Calculated properties

| Formula | Symmetry | Functional | Result |
|---|---|---|---|
| MoN2 | P63/mmc | r2SCAN | calculated minimum vertical gap between the valence and conduction bands 1.29 eV |
| C$_{22}$H$_{26}$Br$_{2}$N$_{2}$O$_{2}$ | P$\bar{1}$ | HSE06 | calculated minimum vertical gap between the valence and conduction bands 3.71 eV; calculated band gap with SOC 3.65 eV |
| HfO$_{3}$Sn | R$\bar{3}$ | HSE06+D3 | calculated minimum vertical gap between the valence and conduction bands 3.98 eV; ρ 6.93 g/cm³; decomposition energy ΔE$_{d}$ (compound minus competing phases) 171 meV per atom |
| CoGeO3 | C2/c | HSE06 | calculated minimum vertical gap between the valence and conduction bands 2.93 eV |